ordered InAs0.25P0.75 (P-43m, cubic)
functional: HSE06 + spin-orbit coupling
undoped conductivity over relaxation time (600 K): 8.6e-05 ×10¹⁸ per Ω m s
undoped conductivity over relaxation time (900 K): 0.0056 ×10¹⁸ per Ω m s

In2GeSe (I-42d, tetragonal)
functional: r²SCAN + spin-orbit coupling
remark: The undoped crystal's own electrons and holes change the coefficient by 10 μV/K or more up to 10¹⁸ per cm³ at 300 K, up to 10¹⁹ at 600 K and up to 10²⁰ at 900 K, and the second set's often at heavier doping and lower temperature too. Those values, of which some even have their sign reversed, hang on the gap, and on giving electrons and holes the same relaxation time. r2SCAN usually makes a gap too narrow. HSE06 gives these bands a gap of 0.43 eV
undoped conductivity over relaxation time (a, 300 K): 0.070 ×10¹⁸ per Ω m s
undoped conductivity over relaxation time (a, 600 K): 0.64 ×10¹⁸ per Ω m s
undoped conductivity over relaxation time (a, 900 K): 1.7 ×10¹⁸ per Ω m s
undoped conductivity over relaxation time (c, 300 K): 0.069 ×10¹⁸ per Ω m s
undoped conductivity over relaxation time (c, 600 K): 0.63 ×10¹⁸ per Ω m s
undoped conductivity over relaxation time (c, 900 K): 1.6 ×10¹⁸ per Ω m s

Ru3ZrC (Pm-3m, cubic)
functional: HSE06 + spin-orbit coupling
undoped conductivity over relaxation time (300 K): 330 ×10¹⁸ per Ω m s
undoped conductivity over relaxation time (600 K): 330 ×10¹⁸ per Ω m s
undoped conductivity over relaxation time (900 K): 340 ×10¹⁸ per Ω m s

MgIn2Te2Se2 (C2)
functional: HSE06 + spin-orbit coupling
undoped conductivity over relaxation time (best conducting, 900 K): 0.00010 ×10¹⁸ per Ω m s
undoped conductivity over relaxation time (second, 900 K): 5.6e-05 ×10¹⁸ per Ω m s
undoped conductivity over relaxation time (third, 900 K): 5.3e-05 ×10¹⁸ per Ω m s

ZrPtSi (Pnma)
functional: r²SCAN + spin-orbit coupling
remark: The undoped crystal's own electrons and holes change the coefficient by 10 μV/K or more up to 10²¹ per cm³ at 300 K, up to 10²¹ at 600 K and up to 10²¹ at 900 K, and the second set's often at heavier doping and lower temperature too. Those values, of which some even have their sign reversed, hang on the overlap, and on giving electrons and holes the same relaxation time. HSE06 gives these bands no gap
undoped conductivity over relaxation time (c, 300 K): 17 ×10¹⁸ per Ω m s
undoped conductivity over relaxation time (c, 600 K): 25 ×10¹⁸ per Ω m s
undoped conductivity over relaxation time (c, 900 K): 32 ×10¹⁸ per Ω m s

In4CdAs4S (R3m, rhombohedral)
functional: HSE06 + spin-orbit coupling
undoped conductivity over relaxation time (a, 300 K): 0.00057 ×10¹⁸ per Ω m s
undoped conductivity over relaxation time (a, 600 K): 0.061 ×10¹⁸ per Ω m s
undoped conductivity over relaxation time (a, 900 K): 0.35 ×10¹⁸ per Ω m s
undoped conductivity over relaxation time (c, 300 K): 0.00035 ×10¹⁸ per Ω m s
undoped conductivity over relaxation time (c, 600 K): 0.041 ×10¹⁸ per Ω m s
undoped conductivity over relaxation time (c, 900 K): 0.25 ×10¹⁸ per Ω m s

BiNd2N (P4/nmm, tetragonal)
functional: r²SCAN + spin-orbit coupling
remark: The undoped crystal's own electrons and holes change the coefficient by 10 μV/K or more up to 10²⁰ per cm³ at 300 K, up to 10²¹ at 600 K and up to 10²¹ at 900 K, and the second set's often at heavier doping and lower temperature too. Those values, of which some even have their sign reversed, hang on the overlap, and on giving electrons and holes the same relaxation time. r2SCAN can close a real gap. In the DFT code and without spin-orbit coupling, HSE06 gives these bands no gap
undoped conductivity over relaxation time (a, 300 K): 26 ×10¹⁸ per Ω m s
undoped conductivity over relaxation time (a, 600 K): 27 ×10¹⁸ per Ω m s
undoped conductivity over relaxation time (a, 900 K): 32 ×10¹⁸ per Ω m s
undoped conductivity over relaxation time (c, 300 K): 26 ×10¹⁸ per Ω m s
undoped conductivity over relaxation time (c, 600 K): 31 ×10¹⁸ per Ω m s
undoped conductivity over relaxation time (c, 900 K): 36 ×10¹⁸ per Ω m s

Ba3In2O5Se (P4/mmm)
functional: HSE06 + spin-orbit coupling
undoped conductivity over relaxation time (900 K): 0.0018 ×10¹⁸ per Ω m s